Calculated properties

ZrPdSi [P-62m, no. 189] by PBEsol+DMFT => electronic heat capacity coefficient γ 2.100 mJ/(mol K²)
non-crystalline indium zinc oxide (Zn/(In+Zn) = 0.07) by r2SCAN+rVV10 (remark: a learned potential made the glass) => vibrational entropy at 300 K 2.73 k_B per atom, zero-point energy 59.3 meV/atom
Ti2RuS4 [C2/m, no. 12] by DFT-r2SCAN => energy above hull 38 meV/atom, cohesive energy 5.21 eV/atom, states at Fermi level 0.54 per eV per atom, unenhanced Sommerfeld coefficient 8.82 mJ/(mol K²), density 4.73 g/cm³
AgNiTe2 [R-3m, no. 166] by PBEsol+DMFT => electronic heat capacity coefficient γ 7.520 mJ/(mol K²)
PdPtIn [P21/m] by DFT-r2SCAN => energy above hull 88 meV/atom, cohesive energy 4.52 eV/atom, states at Fermi level 0.40 per eV per atom, unenhanced Sommerfeld coefficient 2.82 mJ/(mol K²), density 13.85 g/cm³, formation energy with spin-orbit coupling -0.437 eV/atom
Sr2NiCuGe4 [Amm2] by DFT-r2SCAN => energy above hull 27 meV/atom, cohesive energy 3.96 eV/atom, states at Fermi level 0.39 per eV per atom, unenhanced Sommerfeld coefficient 7.36 mJ/(mol K²), density 6.04 g/cm³
HfTaV2C4 [C2/m, no. 12] by PBEsol+DMFT => electronic heat capacity coefficient γ 10.520 mJ/(mol K²)
Ti2TaPt5 [Ibam, no. 72] by DFT-r2SCAN => energy above hull 28 meV/atom, cohesive energy 6.63 eV/atom, states at Fermi level 0.44 per eV per atom, unenhanced Sommerfeld coefficient 8.24 mJ/(mol K²), density 16.54 g/cm³, formation energy with spin-orbit coupling -0.905 eV/atom
MnCu5In2 [P4/mmm] by DFT-r2SCAN => energy above hull 54 meV/atom, cohesive energy 3.45 eV/atom, states at Fermi level 0.25 per eV per atom, unenhanced Sommerfeld coefficient 4.64 mJ/(mol K²), density 8.75 g/cm³
RbRh2BiSb [I4mm, no. 107] by r2SCAN+rVV10 => energy above hull 9 meV/atom, cohesive energy 3.98 eV/atom, states at Fermi level 0.34 per eV per atom, unenhanced Sommerfeld coefficient 4.00 mJ/(mol K²), density 7.83 g/cm³, formation energy with spin-orbit coupling -0.397 eV/atom
Hf2Ti2Al3 [Cmmm] by PBEsol+DMFT => electronic heat capacity coefficient γ 9.688 mJ/(mol K²)
PbTm2S4 [Pnma, no. 62] by DFT-r2SCAN => vibrational entropy (50 K) 44.8 J/(mol K), vibrational entropy (100 K) 103.6 J/(mol K), vibrational entropy (200 K) 196.0 J/(mol K), vibrational entropy (298 K) 259.0 J/(mol K), vibrational entropy (600 K) 377.3 J/(mol K), vibrational entropy (1000 K) 465.5 J/(mol K)
AgAu7Sn2Sb2 [I4/mmm, no. 139] by DFT-r2SCAN => energy above hull 58 meV/atom, cohesive energy 3.22 eV/atom, states at Fermi level 0.34 per eV per atom, unenhanced Sommerfeld coefficient 9.6 mJ/(mol K²), density 11.99 g/cm³, formation energy with spin-orbit coupling -0.026 eV/atom
CoNi2 [I41/amd, no. 141] by PBEsol+DMFT => electronic heat capacity coefficient γ 69.12 mJ/(mol K²)
Ca2Au4Ga3Sb [P-4m2, no. 115] by DFT-r2SCAN => energy above hull 70 meV/atom, cohesive energy 3.45 eV/atom, states at Fermi level 0.44 per eV per atom, unenhanced Sommerfeld coefficient 10.3 mJ/(mol K²), density 9.28 g/cm³, formation energy with spin-orbit coupling -0.571 eV/atom
YSc2AuN [P4/mmm, no. 123] by DFT-r2SCAN => energy above hull 89 meV/atom, cohesive energy 5.30 eV/atom, states at Fermi level 0.59 per eV per atom, unenhanced Sommerfeld coefficient 7.00 mJ/(mol K²), density 7.05 g/cm³, formation energy with spin-orbit coupling -1.246 eV/atom
Zr2Si2SeS [P4mm] by DFT-r2SCAN => mean linear thermal expansion coefficient at 300 K 10.87 10⁻⁶/K, mean Grüneisen parameter at 300 K 1.107, heat capacity at constant pressure at 300 K 135.24 J/(mol K), entropy at 298.15 K 151.14 J/(mol K)
RbAmSe4 [P4/nbm, no. 125] by r2SCAN+rVV10 => energy above hull 0.0 meV/atom, cohesive energy 3.59 eV/atom, states at Fermi level 0.35 per eV per atom, unenhanced Sommerfeld coefficient 4.98 mJ/(mol K²), density 6.27 g/cm³, formation energy with spin-orbit coupling -1.224 eV/atom
ScHf2N3 [P-3m1, no. 164] by PET-MAD, by thermodynamic integration => melting point by a universal potential 3357 K, heat of fusion by a universal potential 371.4 kJ/mol, change of volume on melting by a universal potential 25.4 %
ordered In0.4Ga0.4Al0.2P [I-4m2, no. 119] by PET-OMAD-S (machine-learned potential) => lowest optical phonon at the zone centre (negative if imaginary) 53.89 cm⁻¹, mean linear thermal expansion coefficient at 300 K 3.299 10⁻⁶/K, mean Grüneisen parameter at 300 K 0.439, heat capacity at constant pressure at 300 K 44.14 J/(mol K), entropy at 298.15 K 58.48 J/(mol K)
Mg14FeBi [P-6m2, no. 187] by DFT-r2SCAN => energy above hull 106 meV/atom, cohesive energy 1.88 eV/atom, states at Fermi level 0.42 per eV per atom, unenhanced Sommerfeld coefficient 15.8 mJ/(mol K²), density 2.84 g/cm³, formation energy with spin-orbit coupling 0.061 eV/atom
Pr3Mn4Sn4 [Immm, no. 71] by DFT-r2SCAN => energy above hull 0.0 meV/atom, states at Fermi level 0.52 per eV per atom, unenhanced Sommerfeld coefficient 13.4 mJ/(mol K²), density 6.99 g/cm³, net moment without 4f moments 0.00 μB per formula unit, formation energy with spin-orbit coupling -0.536 eV/atom
Y2Fe2C3 [C2/m] by DFT-r2SCAN => energy above hull 117 meV/atom, cohesive energy 5.99 eV/atom, states at Fermi level 0.45 per eV per atom, unenhanced Sommerfeld coefficient 7.35 mJ/(mol K²), density 6.23 g/cm³
La2IrPtIn4 [Amm2, no. 38] by DFT-r2SCAN => energy above hull 10 meV/atom, cohesive energy 4.58 eV/atom, states at Fermi level 0.60 per eV per atom, unenhanced Sommerfeld coefficient 11.36 mJ/(mol K²), density 9.89 g/cm³, formation energy with spin-orbit coupling -0.788 eV/atom
PaPuV2O8 [P1, no. 1] by DFT-r2SCAN => energy above hull 46 meV/atom, cohesive energy 6.69 eV/atom, states at Fermi level 0.20 per eV per atom, unenhanced Sommerfeld coefficient 5.6 mJ/(mol K²), density 8.31 g/cm³, formation energy with spin-orbit coupling -3.228 eV/atom
a-Mg0.61Ta0.32Ni0.07 by DFT-r2SCAN (remark: a learned potential made the glass; the alloy has partly unmixed; some cells are partly ordered) => states at Fermi level 0.56 per eV per atom, bare Sommerfeld coefficient 1.6 ×10⁻⁴ k_B/K per atom
FrGaP [Immm, no. 71] by r2SCAN+rVV10 => energy above hull 36 meV/atom, states at Fermi level 0.26 per eV per atom, unenhanced Sommerfeld coefficient 1.86 mJ/(mol K²), density 5.36 g/cm³, formation energy with spin-orbit coupling -0.451 eV/atom
Ca2Pt6B [Fm-3m, no. 225] by DFT-r2SCAN => energy above hull 22 meV/atom, cohesive energy 5.75 eV/atom, states at Fermi level 0.45 per eV per atom, unenhanced Sommerfeld coefficient 9.45 mJ/(mol K²), density 14.62 g/cm³, formation energy with spin-orbit coupling -0.761 eV/atom
PdNi5 [Cmmm, no. 65] by PBEsol+DMFT => electronic heat capacity coefficient γ 149.16 mJ/(mol K²)
ZrTiSi [I4/mmm, no. 139] by PBEsol+DMFT => electronic heat capacity coefficient γ 8.271 mJ/(mol K²)
YFeGa [C2/m, no. 12] by DFT-r2SCAN => energy above hull 243 meV/atom, cohesive energy 4.14 eV/atom, states at Fermi level 0.59 per eV per atom, unenhanced Sommerfeld coefficient 4.17 mJ/(mol K²), density 6.11 g/cm³
HfNiSi3 [P2/m, no. 10], -0.8% (100) biaxial strain by PBEsol+DMFT => electronic heat capacity coefficient γ 2.240 mJ/(mol K²)